| formula | symmetry | functional | volume of the conventional unit cell [Å³] | number of atoms in the cell |
|---|---|---|---|---|
| Mo-Re-Tc compound Mo₂ReTc | Ama2 | r2SCAN meta-GGA | 243.2 | 16 |